## Ge3 Mg1 Ni4 Y2 (space group P-4m2)
OFR2 results
N(E) within ~0.2 eV of EF: 0.633 states/eV per atom

## SiOF2 (space group Pbcm)
r2SCAN+rVV10 and r2SCAN results
Fröhlich coupling constant α for electrons: 2.03
electron polaron binding energy: 172 meV
polaronic electron mass: 0.84 m₀
Fröhlich electron-phonon coupling parameter for holes: 5.17
hole-polaron binding energy Eb: 457 meV
effective LO phonon energy ħω_LO: 82 meV

## Cl8 Hg2 Pu1 (space group P-1)
r2SCAN+rVV10 results
electron eff. mass (8° off the (100) normal): 10 m₀
effective mass of electrons at an angle of 7° to the crystallographic b axis: 32 m₀
me* at 5° from c: 48 m₀

## La2 Ni1 P3 Rh4 (space group P-4m2)
r²SCAN results
remark: metallic, and in good metals electrons carry most of the heat
B/G: 2.73
P-wave velocity VP: 5.37 km/s
sound velocity vT (shear mode): 2.66 km/s
average speed of sound: 2.99 km/s
Debye characteristic temperature: 347 K
minimum phonon thermal conductivity: 0.91 W/m-K

## Bi1 Y1 (space group P63/mmc)
r2SCAN+rVV10 results
orbital-resolved DOS at EF for Y 4d (eV⁻¹ per Y atom): 0.21
orbital-resolved DOS at EF for Bi 6s (eV⁻¹ per Bi atom): 0.001
orbital-resolved DOS at EF for Bi 6p (eV⁻¹ per Bi atom): 0.056

## Nb5 Ni1 (space group Cmmm)
r²SCAN results
density of states at the Fermi level: 0.80 per eV per atom

## Al3 Co1 Rh1 Ru1 (space group P4mm), Ga substitutional on Al (next to 4 Rh and 4 Ru), substituted fraction x = 1/12
HSE06 results
substitution energy: 0.81 eV

## SrGa2Si2O8 (space group P21/c)
r²SCAN results
energy above the convex hull: 0.0 meV/atom
cohesion energy: 5.82 eV per atom
volumetric mass density: 3.79 g/cm³

## Hg1 Se1 Te3 Zn3 (space group Pmm2), shear strain of +2.25% between the [100] and [010] directions
optB88-vdW results
calculated minimum direct energy gap: 0.207 eV

## Ag1 Ga1 La2 (space group P4/mmm)
r²SCAN results
net magnetic moment μ: 0.08 μB/atom

## In1 Na4 S8 Sc3 (space group R-3m)
r²SCAN results
VB1–VB2 splitting: 0.00 eV

## Nb2MoRu4Ag (space group P4/mmm)
rMS-RPBEl results
N(E) within ~0.2 eV of EF: 0.782 states/eV per atom